Simulation summary

* intermetallic U2PdGa3 (space group No. 191): DFT (r2SCAN) mass per unit volume 10.57 g/cm³, E_hull (compound itself excluded from the hull) 17 meV/atom, cohesive energy of the solid 4.39 eV per atom, density of states at the Fermi energy 0.83 per eV per atom
* melt-quenched amorphous Fe0.55Al0.2B0.25: DFT (r2SCAN) (remark: a learned potential made the glass) dens. 6.06 g/cm³
* nickel molybdenum oxide Ni2MoO6 (space group No. 182): r2SCAN+U mass per unit volume 4.50 g/cm³, E_hull (compound itself excluded from the hull) 306 meV/atom
* AuC2N3 (space group No. 63): DFT (r2SCAN) mass per unit volume 5.080 g/cm³, average nearest-neighbor distance 1.317 angstrom, lattice parameter along the a axis 3.466 angstrom, lattice constant b 5.934 angstrom, unit-cell edge length c 16.72 angstrom, average Au-site bond length (2 nearest neighbors) 1.957 angstrom
* strontium calcium oxide SrCa3O4 (space group No. 65): DFT (r2SCAN) mass per unit volume 3.86 g/cm³, E_hull (compound itself excluded from the hull) 29 meV/atom, cohesive energy of the solid 5.55 eV per atom
* Ag2SbAlSe4 (space group No. 40): DFT (PBEsol) mass per unit volume 5.273 g/cm³, average nearest-neighbor distance 2.477 angstrom, lattice parameter along the a axis 8.702 angstrom, lattice constant b 8.289 angstrom, unit-cell edge length c 11.88 angstrom, average Al-site bond length (4 nearest neighbors) 2.415 angstrom
* gallium telluride GaTe (space group No. 139): DFT (PBEsol) mass per unit volume 6.72 g/cm³, E_hull (compound itself excluded from the hull) 128 meV/atom, density of states at the Fermi energy 0.33 per eV per atom [measured: GaTe (monoclinic, C2/m): density = 5.44 g/cm³]
* manganese palladium indium antimonide Mn2Pd4InSb (space group No. 123): DFT (r2SCAN) mass per unit volume 9.78 g/cm³, E_hull (compound itself excluded from the hull) 23 meV/atom, cohesive energy of the solid 3.98 eV per atom, density of states at the Fermi energy 0.38 per eV per atom
* KSc2Te4 (space group P2/m): DFT (r2SCAN) mass per unit volume 4.25 g/cm³, E_hull (compound itself excluded from the hull) 53 meV/atom, cohesive energy of the solid 3.88 eV per atom, density of states at the Fermi energy 0.26 per eV per atom
* intermetallic Zr2TiCu (space group No. 131): DFT (r2SCAN) mass per unit volume 6.580 g/cm³, average nearest-neighbor distance 2.686 angstrom, lattice parameter along the a axis 5.320 angstrom, unit-cell edge length c 5.241 angstrom, average Cu-site bond length (12 nearest neighbors) 2.959 angstrom
* Na3Cu3P2Se7S (space group No. 1): DFT (r2SCAN) mass per unit volume 4.061 g/cm³, average nearest-neighbor distance 2.339 angstrom, lattice parameter along the a axis 6.379 angstrom, lattice constant b 6.500 angstrom, unit-cell edge length c 8.961 angstrom, average distance d_avg from S to the 2 nearest atoms 2.172 angstrom
* aluminum titanium nitride Al2Ti3N4 (space group No. 164): DFT (r2SCAN) mass per unit volume 4.65 g/cm³, E_hull (compound itself excluded from the hull) 188 meV/atom, cohesive energy of the solid 6.00 eV per atom, density of states at the Fermi energy 0.37 per eV per atom
* glassy Zr0.67Hf0.25Si0.08O2: r2SCAN+rVV10 (remark: a learned potential made the glass) dens. 6.36 g/cm³
* calcium platinum zinc germanide Ca2Pt4ZnGe3 (space group No. 115): DFT (r2SCAN) (remark: elastically unstable) mass per unit volume 10.2 g/cm³
* glassy Sb0.53Te0.26Se0.21: r2SCAN+rVV10 (remark: a learned potential made the glass) mass density ρm 5.741 g/cm³, elastic modulus (E) 21.380 GPa, average coordination number 2.753, mean nearest-neighbour bond distance 2.821 angstrom, formation energy relative to the pure elements -0.026 eV per atom
* intermetallic CuPd5Cd2 (space group No. 139): DFT (r2SCAN) mass per unit volume 10.89 g/cm³, average nearest-neighbor distance 2.762 angstrom, lattice parameter along the a axis 5.842 angstrom, unit-cell edge length c 7.334 angstrom, average Cu-site bond length (12 nearest neighbors) 2.815 angstrom